Crystal	Space group	Case	Method	Remark	Result
CuCr2Te4	Fd-3m	-	r2SCAN+rVV10	-	mean Bader basin volume (Cu) 16.6 Å³; mean Bader basin volume (Cr) 12.1 Å³; mean Bader basin volume (Te) 33.0 Å³
Mg2Al2Se4S	P-3m1	-	r2SCAN+rVV10	-	formation energy -1.24 eV/atom
Y2Cl3	C2/m	at 300 K	r2SCAN+rVV10	-	lattice thermal conductivity 4.1 W/(m K); isotopically pure lattice thermal conductivity 4.1 W/(m K); lattice thermal conductivity in 100 nm grains 2.9 W/(m K); lattice thermal diffusivity 2.7 mm²/s; isochoric heat capacity 1.53 MJ/(m³ K); heat capacity weighted anharmonic linewidth percent of frequency 1.1
Zn(N3)2	P21/c	-	r2SCAN+rVV10	-	shear modulus 12 GPa; Young's modulus 33 GPa
Ruddlesden-Popper ZrBa$_{2}$O$_{4}$	I4/mmm	-	HSE06	-	calculated least direct gap 4.79 eV; calculated band gap with spin-orbit coupling 4.61 eV
Ra2LaPO6	Fm-3m	-	HSE06+BSE	doubtful	binding energy of the lowest direct exciton 0.914 eV; refractive index at 589 nm with excitons 2.111
4H hexagonal Ag	-	lithium at a substitutional site (site 2 of 2), site fraction 1/36	r2SCAN+SOC	-	substitution energy -0.47 eV
Cr$_{2}$WSi$_{6}$	C222	-	r2SCAN	-	volume 12.3 Å³/atom
tetragonal InGaSb$_{2}$(100) [zincblende (110)]/chalcopyrite CuAlTe$_{2}$(001) heterostructure	-	-	r2SCAN+rVV10 with HSE06 band edges	-	valence offset (film less substrate) 0.687 eV; conduction offset (film less substrate) -1.31 eV
Po	R$\bar{3}$m	-	r2SCAN+rVV10	-	mean Bader basin volume (Po) 36.4 Å³
La$_{4}$Ge$_{3}$	I$\bar{4}$3d	(411)-oriented surface	r2SCAN	-	surface energy 1.05 J/m2
C10H6N8	P21/c	-	r2SCAN + SOC	-	valence spin splitting 0.00 meV; valence spin splitting coefficient α 0.00 eV Å; conduction spin splitting 0.00 meV; conduction spin splitting coefficient α 0.00 eV Å
Ir$_{4}$Si$_{5}$	P2$_{1}$/m	hole carriers	r2SCAN + SOC	The undoped crystal's own electrons and holes change the coefficient by 10 μV/K or more up to 10²¹ per cm³ at 300 K, up to 10²¹ at 600 K and up to 10²¹ at 900 K, and the second set's often at heavier doping and lower temperature too. Those values, of which some even have their sign reversed, hang on the overlap, and on giving electrons and holes the same relaxation time. HSE06 gives these bands no gap	Seebeck coefficient at 900 K (doping 1e+18 per cm³) -4 μV/K; Seebeck coefficient at 900 K (doping 1e+19 per cm³) -4 μV/K; Seebeck coefficient at 900 K (doping 1e+20 per cm³) -4 μV/K; Seebeck coefficient at 900 K (doping 1e+21 per cm³) -7 μV/K
SrCu2O4	I41/a	interstitial Sr	HSE06	further charges may be stable	transition level above valence band (+2/+1) 0.18 eV; transition level below conduction band (+2/+1) 2.13 eV; transition level above valence band (+1/0) 2.01 eV; transition level below conduction band (+1/0) 0.30 eV
RhMnSrGe$_{2}$	I$\bar{4}$m2	-	r2SCAN	-	mean Bader basin volume (Sr) 17.9 Å³; mean Bader basin volume (Mn) 13.7 Å³; mean Bader basin volume (Rh) 21.3 Å³; mean Bader basin volume (Ge) 21.6 Å³
Sb5Se5S2	C2/m	-	r2SCAN+rVV10	-	states at the Fermi level 0.19 per eV per atom
Lu2Mo3O12	C2/c	-	r2SCAN	-	strongest infrared line 673 cm-1; strongest infrared line's intensity 3425 km/mol; total infrared intensity 15260 km/mol; highest polar longitudinal frequency 959 cm-1
ThFe2Si2	I4/mmm	-	r2SCAN	-	interband ε2 (3 eV) 12; interband ε2 (5 eV) 9.3
VO2F	Pnma	at 300 K	r2SCAN+rVV10	-	lattice thermal conductivity (a) 1.5 W/(m K); lattice thermal conductivity (b) 9.7 W/(m K); lattice thermal conductivity (c) 3.0 W/(m K)
NiAcSb	F$\bar{4}$3m	-	r2SCAN	-	magnetic moment 0.00 μB/atom
CuSO$_{4}$	C2/c	-	r2SCAN	-	elastic constant (C11) 95.7 GPa; elastic constant (C12) 24.2 GPa; elastic constant (C13) 12.4 GPa; elastic constant (C22) 30.9 GPa; elastic constant (C23) 16.6 GPa; elastic constant (C33) 59.6 GPa
Ba3Bi2CdO9	P-3m1	-	r2SCAN	-	states at Fermi level with spin-orbit coupling 0.08 per eV per atom
CuAu4Ga2	R-3m	-	r2SCAN	-	electrons per atom (filled shells, Ga 4p) 2.6; band centre from the Fermi level (filled shells, Ga 4p) -4.17 eV
B20 AlPt	-	+1.6% (111) biaxial strain, out-of-plane dimension fixed	EAM (force field)	without LO-TO splitting	highest zone-center phonon 297 cm-1
Cd$_{3}$Co$_{2}$Ni	P4/mmm	lattice fixed to that of NiCo$_{2}$Al$_{3}$	r2SCAN	doubtful	lowest optical phonon at the zone centre (negative if imaginary) -245.8 cm⁻¹
calcium indium molybdenum fluoride (CaInMoF₆)	No. 163	-	r2SCAN+U	-	elastic constant (C11) 64.3 GPa; elastic constant (C12) 42.3 GPa; elastic constant (C13) 23.5 GPa; elastic constant (C33) 21.9 GPa; elastic constant (C44) 10.0 GPa; elastic constant (C15) 3.1 GPa
C$_{32}$H$_{28}$MnO$_{10}$	P$\bar{1}$	-	r2SCAN+rVV10 shifted to the HSE06 gap	-	refractive index at long wavelengths 1.81; electronic permittivity 3.27; refractive index at 589 nm 1.89; birefringence at long wavelengths 0.277; birefringence at 589 nm 0.348; onset of direct absorption at 1 per μm 3.03 eV
P21/m ZrS3(001) on I-42d CuAlS2(110)	-	-	r2SCAN+rVV10 with HSE06 band edges	-	valence offset (film less substrate) -1.12 eV; conduction offset (film less substrate) -2.29 eV
Al$_{5}$Fe$_{2}$	P6$_{3}$/mmc	-	r2SCAN + SOC	-	magnetic anisotropy constant 0.021 MJ/m³; magnetic anisotropy energy 0.0065 meV per magnetic atom
InMgLa	Imma	-	r2SCAN	-	resistivity times mean free path along worst axis 31.7 ×10⁻¹⁶ Ω m²
CsZnP	P63/mmc	(0001) surface	r2SCAN	-	surface energy 0.38 J/m2
NbOF$_{3}$	Cmcm	-	r2SCAN+rVV10	-	highest phonon frequency 1031 cm-1; highest longitudinal phonon frequency at gamma 1031 cm-1; mean phonon frequency 324 cm-1; Debye temperature of the mean phonon frequency 621 K; widest phonon gap 20 cm-1; zero point energy 60.2 meV/atom